DFT results

HSE06+BSE run on Ge2N2S [Cmc2_1] finished: BSE refractive index at 589 nm = 2.401